{"compound": "MnSe", "space_group": "P6_3/mmc", "method": "rSCAN", "magnetic moment per formula unit [μB]": 0.00}
{"compound": "AcOs", "space_group": "Cmcm", "method": "DFT-PBE", "magnetic moment [μB per formula unit]": 0.00}
{"compound": "Li2CuAuTe2", "space_group": "P-4m2", "method": "DFT (r2SCAN)", "total spin moment [μB per formula unit]": 0.00}
{"compound": "YHf4Ta4N10", "space_group": "P2/m", "method": "DFT (r2SCAN)", "magnetic moment [μB per formula unit]": 0.00}